Calculated properties

| Crystal | Symmetry | System | Method | Result |
|---|---|---|---|---|
| monoclinic BiGa₂O₆As | C2/c, No. 15 | positive charge carriers (holes) | r2SCAN+SOC | peak thermoelectric power factor per relaxation time at 300 K 9.7 ×10¹⁰ W/(m K² s); peak thermoelectric power factor per relaxation time at 600 K 17 ×10¹⁰ W/(m K² s); peak thermoelectric power factor per relaxation time at 900 K 21 ×10¹⁰ W/(m K² s) |
| Tl3Pr2AcS6 | C2/m | - | r2SCAN+rVV10 | 6s-projected electron count per Tl site in the occupied bands 1.9; centroid of the occupied Tl 6s PDOS (E_VBM = 0) -4.32 eV; 6p-projected electron count per Tl site in the occupied bands 0.9; 5d-projected electron count per Pr site in the occupied bands 1.8; 6d-projected electron count per Ac site in the occupied bands 1.8; 5f-projected electron count per Ac site in the occupied bands 0.5 |
| orthorhombic cobalt germanide (CoGe₂) | Cmce, No. 64 | - | DFT-r2SCAN | longest Co–X distance (X = first-shell neighbor) 2.524 Å |
| Mo2CoSn | P3 | - | DFT-r2SCAN | formation energy 0.1 eV/atom |
| RhPt7Cu4 | P-3m1 | - | DFT-r2SCAN | N(EF) with SOC 0.87 per eV per atom; E_coh (SOC) 4.85 eV/atom |
| monoclinic intermetallic Ti₆TaMo₂ | C2/m, No. 12 | - | DFT-r2SCAN | CIE L* 78; a* coordinate in CIELAB color space 1; b* value 3; CIELAB chroma C* 3 |
| tetragonal zinc palladium oxide (ZnPdO₂) | P4₂/mmc, No. 131 | temperature: 300 | DFT-r2SCAN | r2SCAN Boltzmann-transport lattice thermal conductivity κl along the best-conducting direction at 300 K 41.96 W m-1 K-1; average lattice thermal conductivity κL at 300 K without isotope scattering (Boltzmann transport equation, r2SCAN) 36.83 W m-1 K-1; 4-phonon to total scattering rate ratio for heat-carrying modes (phonon BTE, r2SCAN, 300 K) 10.7 %; Λ at κ_cum/κL = 0.5 (r2SCAN phonon BTE, 300 K) 57.2 nm; r2SCAN phonon thermal conductivity in the a direction at 300 K from Boltzmann transport theory 41.96 W m-1 K-1; phonon thermal conductivity along b at 300 K from r²SCAN Boltzmann transport calculations 41.96 W m-1 K-1 |
| orthorhombic zirconium tin boride (Zr₃SnB) | Cmcm, No. 63 | - | DFT-r2SCAN | free-carrier plasma energy without interband screening 3.88 eV; smallest eigenvalue of the unscreened plasma frequency tensor 2.78 eV; ħω of the lowest plasmon 16.71 eV; solar absorptivity of the opaque material 50 %; visible light transmittance of a 10 nm film 28 %; spectral extent of optical hyperbolicity 0.00 eV |